DFT results

NdRu₂B₂ [Fddd]
functional: PET-OMat, quasi-harmonic to first order, at constant pressure (on a structure that the potential relaxed and DFT didn't)
heat capacity at constant pressure at 300 K by a learned potential: 103.0 J/(mol K)

Heusler ScNi₂Sn [Fm-3m]
functional: PET-OMAD, quasi-harmonic to first order, at constant pressure (on a structure that the potential relaxed and DFT didn't)
heat capacity at constant pressure at 300 K by a learned potential: 97.6 J/(mol K)

WSiSb [C2/m]
functional: PET-OMAD, quasi-harmonic to first order, at constant pressure (on a structure that the potential relaxed and DFT didn't)
heat capacity at constant pressure at 300 K by a learned potential: 69.6 J/(mol K)

ScAuBe [Pnma]
functional: a learned potential, quasi-harmonic to first order, at constant pressure, on a structure that the potential relaxed and DFT didn't
heat capacity at constant pressure at 300 K by a learned potential: 67.5 J/(mol K)

Y₂Nb₃Ge₄ [P2₁/c]
functional: a learned potential, quasi-harmonic to first order, at constant pressure, on a structure that the potential relaxed and DFT didn't
heat capacity at constant pressure at 300 K by a learned potential: 211.5 J/(mol K)

NaPd3TlS2 [R-3m]
functional: PET-OMAD, quasi-harmonic to first order, at constant pressure (on a structure that the potential relaxed and DFT didn't)
heat capacity at constant pressure at 300 K by a learned potential: 166.6 J/(mol K)

AgCd [Pnma]
functional: PET-OMat, quasi-harmonic to first order, at constant pressure (on a structure that the potential relaxed and DFT didn't)
heat capacity at constant pressure at 300 K by a learned potential: 53.2 J/(mol K)

Ti₅GaSb₂ [I4/mcm]
functional: a learned potential, quasi-harmonic to first order, at constant pressure, on a structure that the potential relaxed and DFT didn't
heat capacity at constant pressure at 300 K by a learned potential: 188.0 J/(mol K)

LuMgNi2B8 [Amm2]
functional: PET-OMat, quasi-harmonic to first order, at constant pressure, on a structure that the potential relaxed and DFT didn't
heat capacity at constant pressure at 300 K by a learned potential: 204 J/(mol K)

Co₃MnO₄ [Cmmm]
functional: a learned potential, quasi-harmonic to first order, at constant pressure, on a structure that the potential relaxed and DFT didn't
heat capacity at constant pressure at 300 K by a learned potential: 171.2 J/(mol K)

LaRuPO [P4/nmm]
functional: PET-MAD, quasi-harmonic to first order, at constant pressure (on a structure that the potential relaxed and DFT didn't)
heat capacity at constant pressure at 300 K by a learned potential: 88.4 J/(mol K)

Ti6AuZn [Fm-3m]
functional: a learned potential, quasi-harmonic to first order, at constant pressure, on a structure that the potential relaxed and DFT didn't
heat capacity at constant pressure at 300 K by a learned potential: 190.4 J/(mol K)

Sr₃Mg₃CuCd₂ [P-62m]
functional: a learned potential, quasi-harmonic to first order, at constant pressure, on a structure that the potential relaxed and DFT didn't
heat capacity at constant pressure at 300 K by a learned potential: 225.9 J/(mol K)

LiNbTe2 [P63/mmc]
functional: PET-OMAD, quasi-harmonic to first order, at constant pressure (on a structure that the potential relaxed and DFT didn't)
heat capacity at constant pressure at 300 K by a learned potential: 94.4 J/(mol K)

BaSrPt [R3m]
functional: a learned potential, quasi-harmonic to first order, at constant pressure, on a structure that the potential relaxed and DFT didn't
heat capacity at constant pressure at 300 K by a learned potential: 74.4 J/(mol K)

BaCu₂O₂ [I4₁/amd]
functional: PET-OMAD, quasi-harmonic to first order, at constant pressure (on a structure that the potential relaxed and DFT didn't)
heat capacity at constant pressure at 300 K by a learned potential: 108.5 J/(mol K)

La₄Rh₃ [I-43d]
functional: a learned potential, quasi-harmonic to first order, at constant pressure, on a structure that the potential relaxed and DFT didn't
heat capacity at constant pressure at 300 K by a learned potential: 174.3 J/(mol K)

Dy2Ga2As [R-3m]
functional: PET-OMat, quasi-harmonic to first order, at constant pressure (on a structure that the potential relaxed and DFT didn't)
heat capacity at constant pressure at 300 K by a learned potential: 122.0 J/(mol K)

La3TiBi2Sb3 [P63/mcm]
functional: a learned potential, quasi-harmonic to first order, at constant pressure, on a structure that the potential relaxed and DFT didn't
heat capacity at constant pressure at 300 K by a learned potential: 223.2 J/(mol K)

CaAgAs [P-62m]
functional: PET-OMAD, quasi-harmonic to first order, at constant pressure (on a structure that the potential relaxed and DFT didn't)
heat capacity at constant pressure at 300 K by a learned potential: 74.1 J/(mol K)

Cs4HgBi2 [R-3m]
functional: a learned potential, quasi-harmonic to first order, at constant pressure, on a structure that the potential relaxed and DFT didn't
heat capacity at constant pressure at 300 K by a learned potential: 177.8 J/(mol K)

PrPd2Hg4In3 [I4/mmm]
functional: a learned potential, quasi-harmonic to first order, at constant pressure, on a structure that the potential relaxed and DFT didn't
heat capacity at constant pressure at 300 K by a learned potential: 251 J/(mol K)

Y2Pd2H [P4/mmm]
functional: a learned potential, quasi-harmonic to first order, at constant pressure, on a structure that the potential relaxed and DFT didn't
heat capacity at constant pressure at 300 K by a learned potential: 108.0 J/(mol K)

NaAlS₂ [R-3m]
functional: a learned potential, quasi-harmonic to first order, at constant pressure, on a structure that the potential relaxed and DFT didn't
heat capacity at constant pressure at 300 K by a learned potential: 90.4 J/(mol K)

Pt₂AlTaO₈ [Immm]
functional: a learned potential, quasi-harmonic to first order, at constant pressure, on a structure that the potential relaxed and DFT didn't
heat capacity at constant pressure at 300 K by a learned potential: 210 J/(mol K)

Tm₂AgGe₂ [P4/mbm]
functional: a learned potential, quasi-harmonic to first order, at constant pressure, on a structure that the potential relaxed and DFT didn't
heat capacity at constant pressure at 300 K by a learned potential: 123.5 J/(mol K)

Co8Al3B6 [Cmmm]
functional: a learned potential, quasi-harmonic to first order, at constant pressure, on a structure that the potential relaxed and DFT didn't
heat capacity at constant pressure at 300 K by a learned potential: 330 J/(mol K)

Dy3Rh2PdBi3 [P-62m]
functional: a learned potential, quasi-harmonic to first order, at constant pressure, on a structure that the potential relaxed and DFT didn't
heat capacity at constant pressure at 300 K by a learned potential: 225.9 J/(mol K)

Ni2MnO4 [Cmmm]
functional: PET-OMat, quasi-harmonic to first order, at constant pressure, on a structure that the potential relaxed and DFT didn't
heat capacity at constant pressure at 300 K by a learned potential: 135.8 J/(mol K)

LiCaPt [P-62m]
functional: PET-OMAD, quasi-harmonic to first order, at constant pressure (on a structure that the potential relaxed and DFT didn't)
heat capacity at constant pressure at 300 K by a learned potential: 70.2 J/(mol K)

PrPd₂Hg₄Tl₃ [I-4m2]
functional: a learned potential, quasi-harmonic to first order, at constant pressure, on a structure that the potential relaxed and DFT didn't
heat capacity at constant pressure at 300 K by a learned potential: 255 J/(mol K)

BaRu4Sb12 [Im-3]
functional: a learned potential, quasi-harmonic to first order, at constant pressure, on a structure that the potential relaxed and DFT didn't
heat capacity at constant pressure at 300 K by a learned potential: 411 J/(mol K)